[PBEsol+DMFT] tetragonal TiAuZn2 in P4/mmm: electronic specific heat coefficient C_el/T = 13.892 mJ/(mol K²)
[PBEsol+DMFT] trigonal Ni2Sn2Al in P-3m1: electronic specific heat coefficient C_el/T = 6.865 mJ/(mol K²)
[DFT-r2SCAN] CuAu5Bi in P4/mmm: E_hull = 70 meV/atom, E_coh = 3.28 eV per atom, Fermi-level density of states = 0.39 per eV per atom, Sommerfeld parameter γ from the bare DOS at E_F = 6.51 mJ/(mol K²), crystallographic density D_x = 15.24 g/cm^3, spin-orbit-corrected formation energy per atom = 0.063 eV per atom
[DFT-r2SCAN] orthorhombic YCo6Sn6 in Immm: E_hull = 105 meV/atom, E_coh = 4.05 eV per atom, Fermi-level density of states = 0.51 per eV per atom, Sommerfeld parameter γ from the bare DOS at E_F = 15.7 mJ/(mol K²), crystallographic density D_x = 8.79 g/cm^3, spin-orbit-corrected formation energy per atom = -0.042 eV per atom
[r2SCAN+rVV10] monoclinic CsNaTlCl6 in Cm: E_hull = 93 meV/atom, E_coh = 2.75 eV per atom, Fermi-level density of states = 0.06 per eV per atom, Sommerfeld parameter γ from the bare DOS at E_F = 1.17 mJ/(mol K²), crystallographic density D_x = 3.62 g/cm^3, spin-orbit-corrected formation energy per atom = -1.392 eV per atom
[PBEsol+DMFT] tetragonal ZrMoZn6 in P4/mmm: electronic specific heat coefficient C_el/T = 13.488 mJ/(mol K²)
[DFT-r2SCAN] CaCu3Ga5 in Cmcm: E_hull = 89 meV/atom, E_coh = 3.31 eV per atom, Fermi-level density of states = 0.28 per eV per atom, Sommerfeld parameter γ from the bare DOS at E_F = 5.85 mJ/(mol K²), crystallographic density D_x = 6.26 g/cm^3
[DFT-r2SCAN] Ti2NiZn in P4mm: E_hull = 46 meV/atom, E_coh = 4.16 eV per atom, Fermi-level density of states = 0.65 per eV per atom, Sommerfeld parameter γ from the bare DOS at E_F = 6.08 mJ/(mol K²), crystallographic density D_x = 6.40 g/cm^3
[r2SCAN+U] BaFeF5 in P21/c: isochoric molar heat capacity at 50 K = 37.1 J/(mol K), isochoric molar heat capacity at 100 K = 82.6 J/(mol K), isochoric molar heat capacity at 200 K = 131.6 J/(mol K), isochoric molar heat capacity at 298 K = 151.2 J/(mol K), isochoric molar heat capacity at 600 K = 168.0 J/(mol K), isochoric molar heat capacity at 1000 K = 172.2 J/(mol K)
[DFT-r2SCAN] Fe2NiGa in P4/mmm: E_hull = 38 meV/atom, E_coh = 4.38 eV per atom, Fermi-level density of states = 0.69 per eV per atom, Sommerfeld parameter γ from the bare DOS at E_F = 6.56 mJ/(mol K²), crystallographic density D_x = 8.37 g/cm^3
[DFT-r2SCAN] La2Pt4AgAl3 in P-4m2: E_hull = 60 meV/atom, E_coh = 5.46 eV per atom, Fermi-level density of states = 0.54 per eV per atom, Sommerfeld parameter γ from the bare DOS at E_F = 12.6 mJ/(mol K²), crystallographic density D_x = 10.46 g/cm^3, spin-orbit-corrected formation energy per atom = -1.017 eV per atom
[DFT-r2SCAN] orthorhombic TiV2Mo in Immm: E_hull = 36 meV/atom, E_coh = 4.96 eV per atom, Fermi-level density of states = 1.11 per eV per atom, Sommerfeld parameter γ from the bare DOS at E_F = 10.44 mJ/(mol K²), crystallographic density D_x = 6.90 g/cm^3